V2WS6 (space group C2/m)
functional: r²SCAN+rVV10
net magnetization: 0.00 Bohr magnetons per atom

C14 Laves phase DyRe2
functional: DFT (r2SCAN)
average Bader charge of Dy: 1.49 e
average Bader charge of Re: -0.74 e

ScRh3 (space group I4/mmm, no. 139)
functional: hybrid DFT (HSE06)
theoretical bandgap: 0.00 eV

AgSn (space group Amm2, no. 38)
functional: PBEsol+D3(BJ)
average DOS within approximately ±0.2 eV of the Fermi level: 0.337 states/eV per atom

C12H17ClFNO (space group P2_1, no. 4)
functional: r²SCAN+rVV10
stiffness matrix element C11: 30.7 GPa
stiffness matrix element C12: 14.2 GPa
stiffness matrix element C13: 11.8 GPa
stiffness matrix element C22: 21.9 GPa
stiffness matrix element C23: 11.6 GPa
stiffness matrix element C33: 16.3 GPa

Bi2AuSe2 (space group P2_1/m, no. 11)
functional: r²SCAN+rVV10
ρλ figure of merit along the worst transport axis: 158 ×10⁻¹⁶ Ω m²

Pm2YSi2 (space group P4/mbm, no. 127), (2 1 0) face
functional: DFT (r2SCAN)
surface energy σ: 1.28 J/m²

PrCu4Al8 (space group I4/mmm, no. 139), neutral Pr-site vacancy, praseodymium-rich environment
functional: DFT (r2SCAN)
formation energy before relaxation: 2.94 eV
change in total magnetic moment excluding 4f moments: 0.0 μ_B